Simulation summary

[r2SCAN+rVV10] amorphous La22.2Zr14.8O63 (remark: a learned potential made the glass; this method failed its lab check; its conductivities tend to be low): Allen–Feldman κ at 100 K = 0.434 W m-1 K-1, Allen–Feldman κ at 150 K = 0.584 W m-1 K-1, Allen–Feldman κ at 200 K = 0.686 W m-1 K-1, Allen–Feldman κ at 250 K = 0.754 W m-1 K-1, Allen–Feldman κ at 400 K = 0.853 W m-1 K-1, Allen–Feldman κ at 500 K = 0.881 W m-1 K-1
[r2SCAN+rVV10] amorphous arsenic-selenium-sulfur (45 at.% As, 38 at.% Se and 17 at.% S) (remark: a learned potential made the glass): mass density = 4.111 g/cm^3, Young's modulus (Y) = 16.194 GPa, mean coordination number = 2.460, mean bond distance = 2.395 angstrom, energy of formation from the elements = -0.039 eV/atom
[DFT-r2SCAN] TiTe2 (R-3m): dimensionless electron–phonon coupling (EPC) strength λ = 0.34, percentage of the electron-phonon coupling constant λ from the three lowest branches = 26 %, SC transition temperature (Tc) = 0.00 K, anisotropic superconducting transition temperature = 0.23 K, electronic heat capacity coefficient renormalised by electron-phonon coupling = 4.3 mJ/(K² mol of formula units), spin-summed Fermi-level DOS = 0.45 per eV per atom
[DFT-r2SCAN] CuInSiS4 (I-4), at T = 600 K: median MFP of heat-carrying phonons = 67 nm, median phonon group velocity (heat-carrying modes) = 2.5 km/s, median τph (heat carriers) = 23 ps
[DFT-HSE06] amorphous Si19La15.3Al3O57N5.6 (remark: a learned potential made the glass): computed bandgap with tail states = 4.597 eV
[DFT-r2SCAN] LiOsO2F2 (P21/c): energy above the convex hull = 9 meV atom⁻¹, energy of cohesion = 4.85 eV/atom, ρ = 6.90 g/cm^3, E_form (SOC) = -1.999 eV/atom
[DFT-HSE06] β-tantalum oxynitride (P21/c), interstitial H (H_i): transition level (+1/-1) above Ev = 2.88 eV, transition level (+1/-1) below Ec = 0.28 eV
[r2SCAN+rVV10] Ba2PtSe (R-3m): principal EFG component Vzz at the Ba site = 0.68 ×10²¹ V/m², electric field gradient asymmetry η at the barium nucleus = 0.00, magnitude of e²qQ/h at the Ba site = 3.86 MHz, highest nuclear quadrupole resonance frequency of barium = 1.93 MHz, principal EFG component Vzz at the Se site = 1.59 ×10²¹ V/m², electric field gradient asymmetry η at the selenium nucleus = 0.00
[r2SCAN with HSE06's shift] amorphous Ge28As27Se25Te20 (remark: a learned potential made the glass): index of refraction at 1550 nm = 3.593
[optB86b-vdW] Al2Te2S (Pmmn): total magnetic moment per atom = 0.00 μB per atom
[DFT-r2SCAN] Ba8Pt2AuIn (P2/m): electronic density of states at the Fermi level N(EF) = 0.80 per eV per atom
[HSE06 + spin-orbit coupling] indium triphosphide (R-3m), conduction electrons: Seebeck coefficient at 300 K and a carrier concentration of 1e+18 cm⁻³ = 6 μV K⁻¹, Seebeck coefficient at 300 K and a carrier concentration of 1e+19 cm⁻³ = 6 μV K⁻¹, Seebeck coefficient at 300 K and a carrier concentration of 1e+20 cm⁻³ = 3 μV K⁻¹, Seebeck coefficient at 300 K and a carrier concentration of 1e+21 cm⁻³ = -10 μV K⁻¹
[r2SCAN+U] vanadium dioxide (Imm2): conduction-band effective mass = 4.60 m_e
[r2SCAN + spin-orbit coupling] dysprosium oxytelluride (I4/mmm), conduction electrons (remark: The undoped crystal's own electrons and holes change the coefficient by 10 μV/K or more up to 10¹⁸ per cm³ at 900 K, and the second set's often at heavier doping and lower temperature too. Those values hang on the gap, and on giving electrons and holes the same relaxation time. r2SCAN usually makes a gap too narrow. In the DFT code and without spin-orbit coupling, HSE06 gives these bands a gap of 1.68 eV): Seebeck coefficient at 900 K and a carrier concentration of 1e+18 cm⁻³ = -699 μV K⁻¹, Seebeck coefficient at 900 K and a carrier concentration of 1e+19 cm⁻³ = -524 μV K⁻¹, Seebeck coefficient at 900 K and a carrier concentration of 1e+20 cm⁻³ = -325 μV K⁻¹, Seebeck coefficient at 900 K and a carrier concentration of 1e+21 cm⁻³ = -126 μV K⁻¹
[DFT-r2SCAN] SrBi2ScO6 (R3): electronic density of states at the Fermi level N(EF) = 0.059 per eV per atom
[DFT-r2SCAN] ScCrPd4Ga2 (P4/mmm): shear modulus G = 44.2 GPa, Young's modulus (Y) = 121 GPa, Poisson ratio (ν) = 0.36, ρ = 9.08 g/cm^3, bulk modulus under hydrostatic loading = 147 GPa, universal elastic anisotropy (AU) = 2.8